Simulation summary

r2SCAN+rVV10 run on Ba₅Ga₂N₄ (Cmce, no. 64) finished: shear elastic modulus = 19.1 GPa, elastic modulus = 50.0 GPa, Poisson coefficient = 0.31, mass density = 5.43 g/cm³, incompressibility K = 42.3 GPa, universal anisotropy index A^U = 0.41
r²SCAN run on In7Bi (Fm-3m) (remark: elastically unstable) finished: mass density = 7.68 g/cm³
r²SCAN run on Sr₃PbO₄ (Pm3̄m, no. 221) finished: formation energy = -2.6 eV atom⁻¹
r²SCAN run on Nb₃Zr/amorphous HfO₂ stack (remark: a learned potential made the glass) finished: Φm,vac (separated metal slab) = 3.652 eV, unrelaxed Wad = 3.147 J/m²
PBEsol run on Zr₆CuAu₂(0 0 1) (Fmmm, no. 69) finished: γ_surf = 1.7 J/m²
r²SCAN run on TiNbPd6 (P4/mmm) finished: net spin moment = 0.0 μB/atom
r²SCAN run on AgNi₂Se₃ (P3̄m1, no. 164) finished: ρλ along the worst axis = 315 ×10⁻¹⁶ Ω m²
r²SCAN run on Sc3ZrSn2N2 (P3m1) finished: V/N = 17 Å³ per atom
r²SCAN run on La₂Ir₂Sn (C2/c, no. 15) finished: wavelength of the reflectance dip = 490 nm, reflectivity at the dip = 47 %
r2SCAN+U+rVV10 shifted to the HSE06 gap run on Fe₂OsCl₈ (P1, no. 1) finished: calculated E_onset − Eg = 0.02 eV, photon energy hν at the 10 per micron onset of direct absorption = 1.37 eV, α_dir(589 nm) = 0.13 per μm, photovoltaic efficiency limit of a 0.5 μm film from direct optical transitions = 27.5 %
r²SCAN run on TiRu on 6H-SiC(000-1) finished: specific interfacial energy = 2.31 J/m²
r2SCAN, against HSE06's band edges run on NaGaGeO₄ (R3, no. 146), hydrogen in an interstitial position (Hᵢ) finished: donor ionization energy = 0.92 eV, ionisation energy of the defect's deepest level with respect to the closer band edge = 0.92 eV, formation energy of H_i⁺ at the VBM relative to H₂ gas = -2.49 eV
r²SCAN run on Mg₂PtCu (Pmmm, no. 47) finished: mean atoms-in-molecules (AIM) charge on Mg = 1.59 e, mean atoms-in-molecules (AIM) charge on Pt = -1.94 e, mean atoms-in-molecules (AIM) charge on Cu = -1.25 e
r²SCAN run on Sr₃Cu₂Sn₄ (C2/m, no. 12) finished: real part ε1 of the complex permittivity for 633 nm light = 3.9, optical dielectric constant (imaginary part, 633 nm) = 15
r²SCAN run on Mg₅Al₆O₁₄ (P1̄, no. 2) finished: bulk modulus B0 = 189 GPa
r²SCAN run on La2Pt3AlSn4 (P-4m2) finished: mean Bader basin volume V_Bader of La = 23.1 Å³, mean Bader basin volume V_Bader of Pt = 26.5 Å³, mean Bader basin volume V_Bader of Al = 12.7 Å³, mean Bader basin volume V_Bader of Sn = 22.5 Å³
PBEsol+SOC run on LiFeI₄ (P2/m, no. 10) finished: net spin moment = 0.7 μB/atom
r²SCAN run on TaMn₂Pt₃ (P4/mmm, no. 123) finished: ρλ along the worst axis = 42.4 ×10⁻¹⁶ Ω m²
PBEsol run on Ti3Mo3IrAl (R3) finished: C33 = 318.3 GPa, C44 = 118.9 GPa, polycrystalline Poisson's ratio ν (Hill average) = 0.292, vL (polycrystal) = 6.203 km/s, speed of sound (shear waves, polycrystal) = 3.360 km/s, Debye temperature from elastic constants = 451.4 K
r2SCAN + spin-orbit coupling run on KAsO₃ (Pbcn, no. 60) finished: valence-band spin splitting Δv = 0.00 meV, valence-band spin-splitting strength αv = 0.00 eV Å, energy separation of the spin-split conduction bands = 0.00 meV, k-linear conduction-band spin-splitting coefficient = 0.00 eV Å
r²SCAN run on Zr2Ni2GaBi (I-42d), at 600 K finished: lattice thermal conductivity along the a axis = 4.3 W m⁻¹ K⁻¹, κ_lat (b axis) = 4.3 W m⁻¹ K⁻¹, LTC along the c-axis = 3.6 W m⁻¹ K⁻¹
r²SCAN run on In3GaAs3Sb (R3m) finished: softest optical mode frequency at q = 0 (negative if unstable) = 35.37 cm^-1
r2SCAN+rVV10 run on Sr₂GaSnAs (P2₁/m, no. 11) finished: shear elastic modulus = 21.1 GPa, elastic modulus = 52.6 GPa, Poisson coefficient = 0.25, mass density = 4.67 g/cm³, incompressibility K = 33.8 GPa, universal anisotropy index A^U = 0.68
r²SCAN run on Nb₂GaN (P6₃/mmc, no. 194), neutral antisite niobium on the gallium sublattice (Nb_Ga), 32-atom supercell, referenced to the pure elements (remark: doubtful: it relaxed to a cell whose proportions differ from the given one's by over 8%) finished: E_f = 1.2 eV